DFT results

| Formula | Space group | Theory | Remark | Result |
|---|---|---|---|---|
| Cu2Cd(BO3)2 | #121 | r²SCAN+U | - | volumetric mass density 4.83 g/cm3; decomposition energy (negative if stable) 64 meV atom⁻¹ |
| TaRu3 | #221 | r2SCAN | - | volumetric mass density 13.85 g/cm3; mean nearest-neighbour distance 2.738 Å; length of lattice vector a 3.872 Å; mean Ta-site bond distance (CN = 12) 2.738 Å |
| BiInO3 | I4/m | r2SCAN | - | volumetric mass density 7.14 g/cm3; decomposition energy (negative if stable) 161 meV atom⁻¹; E_coh 4.02 eV atom⁻¹ |
| 61.3In2O3·27.4SnO2·11.3HfO2 glass | - | r²SCAN+rVV10 | a learned potential made the glass | gravimetric density 6.965 g/cm3; elastic modulus 107.386 GPa; mean cationic coordination number ⟨CN⟩ 5.717; mean bond length ⟨d⟩ 2.139 Å; formation energy per atom (E_form) -1.928 eV atom⁻¹ |
| Pd3PtTe4 | #12 | PBEsol | - | volumetric mass density 10.07 g/cm3; mean nearest-neighbour distance 2.773 Å; length of lattice vector a 13.35 Å; cell length b 4.167 Å; unit-cell parameter c 7.221 Å; lattice angle β of the conventional cell 122.7 degrees |
| Mo2CoAs3 | #11 | r2SCAN | - | volumetric mass density 8.47 g/cm3; decomposition energy (negative if stable) 61 meV atom⁻¹; E_coh 4.33 eV atom⁻¹; total DOS at the Fermi energy 0.45 per eV per atom |
| Ca3La2N4 | Cm | r2SCAN | - | volumetric mass density 4.34 g/cm3; decomposition energy (negative if stable) 64 meV atom⁻¹; E_coh 4.84 eV atom⁻¹ |
| NaGaPbO4 | #82 | HSE06 | - | volumetric mass density 5.103 g/cm3; mean nearest-neighbour distance 1.943 Å; length of lattice vector a 5.410 Å; unit-cell parameter c 8.093 Å; mean Pb-site bond distance (CN = 4) 2.052 Å |
| 83SiO2·17P2O5 glass | - | r²SCAN+rVV10 | a learned potential made the glass | gravimetric density 2.339 g/cm3; elastic modulus 63.827 GPa; mean cationic coordination number ⟨CN⟩ 4.042; mean bond length ⟨d⟩ 1.601 Å; formation energy per atom (E_form) -2.726 eV atom⁻¹ |
| Bi5Se8 | #216 | r²SCAN+rVV10 | - | volumetric mass density 6.48 g/cm3; decomposition energy (negative if stable) 113 meV atom⁻¹; E_coh 2.93 eV atom⁻¹; total DOS at the Fermi energy 0.38 per eV per atom |
| HfFe8Si4 | #71 | r2SCAN | - | volumetric mass density 7.57 g/cm3; decomposition energy (negative if stable) 76 meV atom⁻¹; E_coh 5.06 eV atom⁻¹; total DOS at the Fermi energy 0.29 per eV per atom |
| 45.8ZrO2·19.6Ta2O5·23.5HfO2·11.1La2O3 glass | - | r²SCAN+rVV10 | a learned potential made the glass | gravimetric density 7.182 g/cm3; elastic modulus 110.956 GPa; mean cationic coordination number ⟨CN⟩ 6.482; mean bond length ⟨d⟩ 2.164 Å; formation energy per atom (E_form) -3.505 eV atom⁻¹ |